Computed values

crystal; symmetry; functional; result
thortveitite-type dicalcium diarsenate; -; r2SCAN meta-GGA; "unit-cell volume 316.6 Å³; number of formula units Z 2; volume per atom 14.39 Å³"
strontium scandium antimonide (Sr₃Sc₃Sb₄); C2/m; r2SCAN meta-GGA; "volume of the conventional unit cell 622.0 Å³; number of atoms in the cell 20"
kesterite SnHgCu₂S₄; -; r2SCAN+rVV10; cell volume (16 atoms) 336.3 Å³
CaSi₄O₄; I4₁/amd; DFT (PBEsol); unit cell volume (36 atoms) 752.9 Å³
TaIr₂Co intermetallic; Amm2; r2SCAN meta-GGA; volume of the conventional unit cell (16 atoms) 223.1 Å³
zinc-blende GaP; F-43m; DFT (PBEsol); "unit cell volume 160.9 Å³; number of atoms in the cell 8"
Ni7B3; P63mc; DFT (PBEsol); "unit cell volume (20 atoms) 177.6 Å³; volume per atom 8.880 Å³"
calcium zinc oxide (Ca₃ZnO); Pm-3m; HISS; "volume of the conventional unit cell 113.1 Å³; number of formula units Z 1"
Heusler Pd2ZrAl; Fm-3m; r2SCAN-L; "conventional cell volume (Z = 4) 267.7 Å³; volume per atom 16.73 Å³"
calcium vanadium oxide (Ca₃V₂O₇); I4/mmm; DFT (PBEsol); volume of the conventional unit cell (24 atoms) 268.4 Å³
GaCuOS; P3m1; MACE-MPA-0 (machine-learned potential); "cell volume (4 atoms) 62.01 Å³; volume per atom 15.50 Å³"
TiMoFe2As4; Pm; DFT (PBEsol); unit cell volume (8 atoms) 119.6 Å³
K2Pt3Si2S8; C2/m; r2SCAN+rVV10; unit-cell volume (30 atoms) 727.8 Å³
TiAs (titanium monoarsenide); Fm-3m; r2SCAN meta-GGA; "volume of the conventional unit cell 138.6 Å³; number of formula units Z 4"
Y₂Ni₂Al intermetallic; Immm; r2SCAN meta-GGA; "cell volume V 186.7 Å³; number of atoms in the cell 10; volume per atom 18.67 Å³"
zirconium oxide (Zr₂O); P-3m1; r2SCAN+rVV10; "volume of the conventional unit cell 47.98 Å³; number of formula units Z 1"
A15 PtMo₃; -; r2SCAN meta-GGA; "unit-cell volume 123.8 Å³; number of formula units Z 2"
calcium zinc tungsten oxide (CaZnWO₅); C2/c; r2SCAN meta-GGA; "cell volume (Z = 8) 1012 Å³; volume per atom 15.82 Å³"
francium vanadium bromide (Fr₂VBr₆); I4/mmm; r2SCAN+U+rVV10; "unit-cell volume (Z = 2) 614.5 Å³; volume per atom 34.14 Å³"
InTlSSe; R3m; r2SCAN meta-GGA; "unit cell volume (hexagonal axes) 307.2 Å³; number of formula units Z 3"
RhPt intermetallic; P4/mmm; DFT (PBEsol); "unit cell volume 28.51 Å³; number of atoms in the cell 2; volume per atom 14.26 Å³"
AlSe (aluminium monoselenide); C2/m; PET-OMat-S+D3(BJ) (machine-learned potential); "unit-cell volume (Z = 4) 204.8 Å³; volume per atom 25.60 Å³"
Hf₂CN; C2/m; r2SCAN meta-GGA; "unit cell volume 191.5 Å³; number of formula units Z 4; volume per atom 11.97 Å³"
magnesium mercury oxide (MgHgO₂); Pmmn; SevenNet-l3i5 (machine-learned potential); "volume of the conventional unit cell 102.0 Å³; number of formula units Z 2; volume per atom 12.75 Å³"
CdY2Ag; P4/mmm; mBEEF; unit cell volume (4 atoms) 100.5 Å³
lanthanum indium calcium telluride (LaInCaTe₃); Cmcm; DFT (PBEsol); unit-cell volume (24 atoms) 867.5 Å³
Mg₃Fe₂Ga intermetallic; Fd-3m; DFT (PBE); "unit cell volume 1643 Å³; number of formula units Z 16; volume per atom 17.11 Å³"
lithium aluminum osmium oxide (Li₄AlOsO₆); C2; r2SCAN meta-GGA; "volume of the unit cell 207.1 Å³; number of atoms in the cell 24"
cesium rhodium tin sulfide (CsRhSn₂S₆); C2/m; DFT (PBE); volume of the unit cell (Z = 2) 605.0 Å³
AgCoNiAl₃ intermetallic; P3m1; DFT (PBE); conventional cell volume (6 atoms) 80.49 Å³
gallium aluminum tungsten oxide (GaAlWO₆); P-42₁m; DFT (PBE); "unit cell volume 185.7 Å³; number of formula units Z 2"
Sc2YAlN4; P3m1; SevenNet-l3i5 (machine-learned potential); unit-cell volume (8 atoms) 113.8 Å³